Computed values

[HSE06 hybrid DFT] glassy O-In-Ga-Zn (14.3 at.% In, 14.3 at.% Ga and 14.3 at.% Zn, balance O), oxygen interstitial, site-to-site average (remark: this method missed its lab check; a learned potential made the glass; only 3 of 6 sites gave a value): E_t − E_V, vertical transition -2 → -1 = 0.31 eV, vertical charge transition level below the CBM, charge -2 to -1 = 2.32 eV
[HSE06 hybrid DFT] amorphous HfO2, interstitial N, mean over sites (remark: this method missed its lab check; a learned potential made the glass): E_t − E_V, vertical transition -2 → -1 = 0.63 eV, vertical charge transition level below the CBM, charge -2 to -1 = 4.99 eV, E_t − E_V, vertical transition -2 → -3 = 4.29 eV, vertical charge transition level below the CBM, charge -2 to -3 = 1.33 eV, E_t − E_V, vertical transition -3 → -2 = 1.35 eV, vertical charge transition level below the CBM, charge -3 to -2 = 4.27 eV
[HSE06 hybrid DFT] amorphous Ge33.33O66.67, Cl interstitial, mean across sites (remark: this method missed its lab check; a learned potential made the glass): E_t − E_V, vertical transition 0 → -1 = 4.73 eV, vertical charge transition level below the CBM, charge 0 to -1 = 0.51 eV
[HSE06 hybrid DFT] amorphous Si40N40O20, Cd replacing Si, mean across sites (remark: this method missed its lab check in oxides; a learned potential made the glass; only 2 of 6 sites gave a value): E_t − E_V, vertical transition -2 → -1 = 0.83 eV, vertical charge transition level below the CBM, charge -2 to -1 = 4.13 eV
[HSE06 hybrid DFT] amorphous Al50N50, N self-interstitial, mean across sites (remark: this method missed its lab check in oxides; a learned potential made the glass): E_t − E_V, vertical transition +1 → 0 = 2.31 eV, vertical charge transition level below the CBM, charge +1 to 0 = 1.25 eV, E_t − E_V, vertical transition 0 → -1 = 3.04 eV, vertical charge transition level below the CBM, charge 0 to -1 = 0.50 eV, E_t − E_V, vertical transition -3 → -2 = 1.26 eV, vertical charge transition level below the CBM, charge -3 to -2 = 2.28 eV
[HSE06 hybrid DFT] amorphous La40O60, B interstitial, mean across sites (remark: this method missed its lab check; a learned potential made the glass): E_t − E_V, vertical transition +1 → +2 = 1.54 eV, vertical charge transition level below the CBM, charge +1 to +2 = 3.27 eV
[HSE06 hybrid DFT] amorphous Si42.86N57.14, Pd replacing Si, mean across sites (remark: this method missed its lab check in oxides; a learned potential made the glass; only 2 of 6 sites gave a value): E_t − E_V, vertical transition +1 → 0 = 1.53 eV, vertical charge transition level below the CBM, charge +1 to 0 = 2.59 eV
[HSE06 hybrid DFT] amorphous Si4O5N2, As on Si's site, mean over sites (remark: this method missed its lab check in oxides; a learned potential made the glass; HSE06 spreads holes too much in silica; only 3 of 6 sites gave a value): E_t − E_V, vertical transition -1 → 0 = 0.81 eV, vertical charge transition level below the CBM, charge -1 to 0 = 4.94 eV